DFT results

Formula; Space group; Method; ΔE_f [eV atom⁻¹]
Ga₂Ge₂O₇; P2₁/c; HSE06; -1.8